{"compound": "Au (111)/WB (112) (α-MoB type) interface", "method": "r²SCAN+rVV10", "ideal work of separation [J/m^2]": 2.55, "work of adhesion Wad (at most 2γ_metal) [J/m^2]": 2.45, "Young–Dupré contact angle [deg]": 0, "interfacial distance [Å]": 2.01}
{"compound": "CsCl (110) on top of hexagonal MoS2 (0001)", "method": "r²SCAN+rVV10", "ideal work of separation [J/m^2]": 0.27, "minimum distance across the interface d_min [Å]": 3.62, "interface dipole potential [eV]": -0.34}
{"compound": "P63/mmc C(0001) on P63/mmc Sr(0001)", "method": "r²SCAN+rVV10", "ideal work of separation [J/m^2]": 0.988, "minimum distance across the interface d_min [Å]": 2.91, "ΔΦ (C relative to Sr) [eV]": 1.52}
{"compound": "InI (010) on top of ZnAl2Se4 (100)", "method": "r²SCAN+rVV10", "ideal work of separation [J/m^2]": 0.16, "minimum distance across the interface d_min [Å]": 3.47, "interface dipole potential [eV]": 0.16}
{"compound": "BiTi8O7 (010) on top of RuAl2 (001)", "method": "r²SCAN+rVV10", "remark": "this method failed a lab check: work of separation", "ideal work of separation [J/m^2]": 2.33}
{"compound": "Sb (0001)/MoSi2 (110) (molybdenum disilicide type) interface", "method": "r²SCAN+rVV10", "ideal work of separation [J/m^2]": 1.34, "Young–Dupré contact angle [deg]": 0, "interfacial distance [Å]": 2.22}
{"compound": "Pm-3m MgAu(110) on Fddd TiSi2(111)", "method": "r²SCAN+rVV10", "ideal work of separation [J/m^2]": 1.62, "minimum distance across the interface d_min [Å]": 2.40, "ΔΦ (MgAu relative to TiSi2) [eV]": -0.433}
{"compound": "Os (0001) on top of Mg3Sb2 (0001)", "method": "r²SCAN+rVV10", "remark": "this method failed a lab check: work of separation", "ideal work of separation [J/m^2]": 2.03}
{"compound": "Ag (001)/TaN-terminated Ta2N (−12−11) (ε-Fe2N type) interface", "method": "r²SCAN+rVV10", "ideal work of separation [J/m^2]": 2.73, "work of adhesion Wad (at most 2γ_metal) [J/m^2]": 2.59, "Young–Dupré contact angle [deg]": 0, "interfacial distance [Å]": 2.16}
{"compound": "HfSi2 (010) on top of cubic TaN (100)", "method": "r²SCAN+rVV10", "ideal work of separation [J/m^2]": 2.45, "minimum distance across the interface d_min [Å]": 2.48, "ΔΦ (HfSi2 relative to TaN) [eV]": 1.31}
{"compound": "Fm-3m MgO(100) on I-42d AgInTe2(001)", "method": "r²SCAN+rVV10", "ideal work of separation [J/m^2]": 0.205, "minimum distance across the interface d_min [Å]": 3.06, "interface dipole potential [eV]": -0.327}
{"compound": "Ti (0001) on top of Co2FeAl (111)", "method": "r²SCAN+rVV10", "ideal work of separation [J/m^2]": 5.37, "minimum distance across the interface d_min [Å]": 2.11}
{"compound": "I4/mcm Cr5B3(001) on Cmcm ScGe(010)", "method": "r²SCAN+rVV10", "ideal work of separation [J/m^2]": 4.07, "minimum distance across the interface d_min [Å]": 2.48, "ΔΦ (Cr5B3 relative to ScGe) [eV]": 1.51}
{"compound": "PtAl (100) on top of InPO4 (011)", "method": "r²SCAN+rVV10", "remark": "this method failed a lab check: work of separation", "ideal work of separation [J/m^2]": 1.41}
{"compound": "I41/amd Mo2N(001) on I4/m Ba2CaWO6(110)", "method": "r²SCAN+rVV10", "remark": "this method failed a lab check: work of separation", "ideal work of separation [J/m^2]": 2.89}
{"compound": "TiO2 (100) [P42/mnm] on top of BaSi2O5 (100)", "method": "r²SCAN+rVV10", "ideal work of separation [J/m^2]": 0.313, "minimum distance across the interface d_min [Å]": 2.70, "interface dipole potential [eV]": 0.448}